TiTaO4 in P2/c, No. 13 | PBEsol+DMFT | electronic heat capacity coefficient γ: 43.086 mJ/(mol K²)
CeY2PuSe4 in P2/m, No. 10 | r²SCAN | cohesive energy: 5.24 eV/atom | states at Fermi level: 0.62 per eV per atom | unenhanced Sommerfeld coefficient: 11.68 mJ/(mol K²) | density: 7.21 g/cm³ | formation energy with spin-orbit coupling: -2.021 eV/atom
BeCd2S2Se in I-4m2 | GGA-PBEsol | lowest optical phonon at the zone centre (negative if imaginary): 43.76 cm⁻¹ | mean linear thermal expansion coefficient at 300 K: 5.392 10⁻⁶/K | mean Grüneisen parameter at 300 K: 0.626 | heat capacity at constant pressure at 300 K: 134.82 J/(mol K) | entropy at 298.15 K: 192.60 J/(mol K)
ZrCu3Zn2 in P6_3/mmc, No. 194 | r²SCAN | energy above hull: 38 meV/atom | cohesive energy: 3.56 eV/atom | states at Fermi level: 0.46 per eV per atom | unenhanced Sommerfeld coefficient: 6.42 mJ/(mol K²) | density: 8.02 g/cm³
Hf2FeGa in P4/mmm, No. 123 | r²SCAN | energy above hull: 101 meV/atom | cohesive energy: 5.38 eV/atom | states at Fermi level: 0.43 per eV per atom | unenhanced Sommerfeld coefficient: 4.04 mJ/(mol K²) | density: 11.72 g/cm³ | formation energy with spin-orbit coupling: -0.331 eV/atom
LaTi2Ir2 in Fmmm, No. 69 | PBEsol+DMFT | electronic heat capacity coefficient γ: 13.990 mJ/(mol K²)
Sr3Al4O9 in P-1, No. 2 | r²SCAN | isochoric heat capacity (50 K): 48 J/(mol K) | isochoric heat capacity (100 K): 122 J/(mol K) | isochoric heat capacity (200 K): 224 J/(mol K) | isochoric heat capacity (298 K): 286 J/(mol K) | isochoric heat capacity (600 K): 362 J/(mol K) | isochoric heat capacity (1000 K): 384 J/(mol K)
V3N2 in R-3c, No. 167 | PBEsol, harmonic | ratio of the lowest phonon gap's upper edge to its lower (1 if there is no gap) by PBEsol: 1.43 | zero-point energy by PBEsol: 74.9 meV per atom | vibrational entropy at 298 K by PBEsol: 77.0 J/(mol K) | harmonic heat capacity per volume at 298 K by PBEsol: 3.142 MJ/(m³·K)